Task: estimate the r2SCAN result for intermetallic Y3Mg2Au3 in P63/mcm.
Answer: interband contribution to ε2 at 0.5 eV 80, interband contribution to ε2 at 0.75 eV 38, interband contribution to ε2 at 1 eV 25, interband contribution to ε2 at 1.25 eV 27, interband contribution to ε2 at 1.5 eV 30 and interband contribution to ε2 at 2 eV 16

Q: What does r2SCAN+rVV10 with HSE06 band edges give for the GeS(100)/Mg2PN3(100) heterojunction?
A: The VBO (GeS − Mg2PN3) is 0.93 eV and the CBO (GeS − Mg2PN3) is -2.53 eV.

Q: What does r2SCAN+rVV10 give for the rubidium nickel tungsten sulfide Rb2NiWS4 in Fddd?
A: The band center ε_3p − E_VBM of occupied S states is -3.78 eV.

Task: estimate the r2SCAN result for the calcium lanthanum tantalum nitride Ca2LaTaN4 in Pmn21.
Answer: G-modulus 28.8 GPa, modulus of elasticity in tension 78.2 GPa, Poisson's ratio ν 0.36, mass density 5.38 g/cm³, bulk modulus 82.7 GPa and Ranganathan–Ostoja-Starzewski anisotropy index 2.7

Q: What does HSE06 give for the rubidium neptunium fluoride RbNp2F8 in C2/m?
A: The computed band gap is 0.3 eV.

Q: What does r2SCAN+rVV10 with HSE06 band edges give for a GeH/Mo0.75W0.25Te2 heterobilayer (remark: this method failed a lab check: barrier for holes)?
A: The VBO (Mo0.75W0.25Te2 − GeH) is 0.123 eV.

Q: What does r2SCAN give for intermetallic ScTi6Sn4 in R-3m?
A: The Vzz at the Sc nucleus is -2.48 ×10²¹ V/m², the η of the EFG at Sc is 0.00, the magnitude of e²qQ/h at the Sc site is 13.2 MHz, the highest pure quadrupole resonance frequency of scandium is 2.82 MHz, the Vzz at the Ti nucleus is -3.58 ×10²¹ V/m² and the η of the EFG at Ti is 0.03.

Q: What does r2SCAN give for the europium ruthenium germanide EuRu2Ge2 in I4/mmm?
A: The small-sphere absorption in water over the 400–700 nm range is 16 μm²/μm³ and the small-sphere absorption in water over the 700–1350 nm range is 7.8 μm²/μm³.